First-principles data

## Hf2IrCo2, (100) slab, around 10 Å in thickness, indices relative to the ordered structure's axes
HSEsol results
magnetic moment per atom: 0.5 μB/atom

## C17H15N2O2 (No. 9)
HSE results
calculated minimum direct band gap: 2.82 eV

## CaLa2TiO6 (R-3)
r²SCAN results
bulk modulus: 130 GPa

## VW2MoCr (No. 11)
r²SCAN results
shear modulus of elasticity: 119 GPa
modulus of elasticity: 306 GPa
ν: 0.29
D_calc: 13 g cm⁻³
bulk modulus: 242 GPa
universal anisotropy index A^U: 0.23

## GeHfO3 (R3m)
r²SCAN results
E_form: -2.6 eV per atom

## Ba2Sc2(B2O5)(BO3)2 (C2/c), at 300 K
r²SCAN results
constant-volume heat capacity: 2.19 MJ/(m³ K)

## InBiTa2O8 (No. 2)
WC results
remark: doubtful: it includes the strain energy of another functional's geometry
E_form: -2.4 eV per atom

## Cr2VO5 (No. 2)
PET-OMat, harmonic, on a structure that the potential relaxed and DFT didn't results
frequency of the softest zone-centre optic mode with a machine-learning interatomic potential (negative when imaginary): 175 cm^-1
maximum phonon frequency at Γ from a machine-learned interatomic potential (no NAC): 714 cm^-1
lowest phonon frequency at cell-doubling wavevectors from a machine-learning potential (negative if imaginary): 96 cm^-1
wavenumber of the largest imaginary mode from a machine-learned force field (written as negative, 0 if absent): 0 cm^-1
phonon ω_max (MLIP): 778 cm^-1
MLIP-predicted mean phonon wavenumber: 397 cm^-1

## proustite silver thioarsenite, electrons in the conduction band
HSE06 + SOC results
600 K Seebeck coefficient when doped to 1e+18 carriers per cubic centimeter: -621 μV K⁻¹
600 K Seebeck coefficient when doped to 1e+19 carriers per cubic centimeter: -424 μV K⁻¹
600 K Seebeck coefficient when doped to 1e+20 carriers per cubic centimeter: -236 μV K⁻¹
600 K Seebeck coefficient when doped to 1e+21 carriers per cubic centimeter: -84 μV K⁻¹

## Sr2NF (strontium nitride fluoride) (No. 227)
r²SCAN results
pressure coefficient of the highest-frequency mode: 6.5 cm-1/GPa
−d ln ω_max/d ln V: 0.87
minimum mode Grüneisen parameter for frequencies at or above 50 cm-1: 0.16
volumetric elastic modulus: 62 GPa

## glassy antimony-tellurium (38 at.% Sb and 62 at.% Te)
r2SCAN+rVV10 results
remark: a learned potential made the glass
material density: 5.920 g cm⁻³
modulus of elasticity: 21.8 GPa
average coordination number Z: 2.63
mean bond length ⟨d⟩: 2.904 Å
formation energy: 0.00246 eV per atom

## BaIr2GaSn (No. 129), neutral antisite Sn on the Ir sublattice (SnIr) (4-fold site), 30 atoms/cell
r2SCAN+SOC results
density of electronic states g(E) within roughly 0.4 eV on either side of the Fermi level: 0.536 states/eV per atom

## CuPo (No. 186)
r2SCAN+rVV10 results
shear modulus of elasticity: 6 GPa
modulus of elasticity: 17 GPa

## sulvanite copper niobium sulfide
optB86b-vdW results
E_form: -0.6 eV per atom

## Ga4Se3S2 (No. 12)
r2SCAN+rVV10 results
E_form: -0.5 eV per atom

## SrMg4Si2 (No. 136)
r²SCAN results
calculated VBM–CBM gap: 0.0 eV